DFT results

| compound | space group | theory | remark | net moment per formula unit [μB] |
|---|---|---|---|---|
| Cu8Ba3KS8 | C2/m | r²SCAN | - | 0.00 |
| vysotskite (PdS) | - | r²SCAN | - | 0.00 |
| La3S4 | I-43d | vdW-DF3-opt2 | - | 0.00 |
| Pt2Ni3CoAl6 | Amm2 | r²SCAN | another spin order may be lower | 1.12 |
| RhAl2O5 | C2/c | r²SCAN | - | 0.00 |
| BePd6La2 | Fm-3m | r²SCAN | - | 0.00 |
| HfH3 | Pm-3n | r²SCAN | - | 0.00 |
| Zn2Au3Sr2 | Cmcm | revTPSS | - | 0.00 |
| La7Ni8ScO32 | P1 | r²SCAN+U | - | 0.00 |
| AlInSe2 | I4/mcm | optB86b-vdW | - | 0.00 |
| IrHf2Ge | P21/m | GGA-PBE | - | 0.00 |
| Gd2ScNbO7 | Imma | r²SCAN | - | 0.00 |